formula; symmetry; theory; result
RhLuSe3; Pnma; r2SCAN; net moment per formula unit 0.00 μB
RbCrSe2; R3m; HSE06; net moment 3.0 μB/formula unit